We ran r²SCAN+rVV10 on Tl3RuBr7 (P1) and found that its cell volume is 329.3 Å³ and its number of formula units Z is 1.
When ScCuNiSn (F-43m) is calculated with DFT-HSE06, the cell volume V is 249.8 Å³ and the number of atoms in the cell is 16.
When Ta2Re2W3 (Cm) is calculated with DFT-HSE06, the unit cell volume (14 atoms) is 223.8 Å³.
When hexagonal BaFCl (P6̄m2) is calculated with DFT-PBEsol, the cell volume is 72.52 Å³ and the number of atoms in the cell is 3.
When tetragonal Ni₂AgGa₂ (P4/mbm) is calculated with DFT-r2SCAN, the unit cell volume (Z = 2) is 133.0 Å³.
When monoclinic VAu₄ (C2/m) is calculated with DFT-r2SCAN, the unit cell volume (10 atoms) is 170.1 Å³.
When CoSe2 (C2/m) is calculated with MACE-MPA-0 (machine-learned potential), the cell volume (18 atoms) is 316.1 Å³.
When hexagonal Ti₆AlSiC₄ (P6̄m2) is calculated with DFT-PBEsol, the unit cell volume is 144.9 Å³ and the number of formula units Z is 1.
We ran HSEsol on LiBiS2 (Cmcm) and found that its volume of the conventional unit cell (16 atoms) is 358.1 Å³.
When BaAlSn (P3m1) is calculated with DFT-r2SCAN, the unit cell volume (Z = 1) is 97.71 Å³.
We ran r²SCAN+D3(BJ) on monoclinic W₂STe₃ (Pm) and found that its unit-cell volume is 296.4 Å³ and its number of formula units Z is 2.
We ran DFT-r2SCAN on monoclinic RbCa₂Y₃In₂Te₈ (C2/m) and found that its volume of the conventional unit cell (32 atoms) is 1107 Å³.